Within r²SCAN+rVV10, P63mc BeO(11-20) on Im-3m W(100) (remark: an idealized interface; this method failed its lab check) is found to have a static (relaxed-ion) inverse interfacial capacitance of -0.9 m²/F and an added EOT (electronic + ionic response) of -0.3 Å.

Within r²SCAN+rVV10, a hexagonal BN (0001)/cubic NbN (100) junction (remark: an idealized interface; this method failed its lab check) is found to have a static (relaxed-ion) inverse interfacial capacitance of -0.8 m²/F and an added EOT (electronic + ionic response) of -0.3 Å.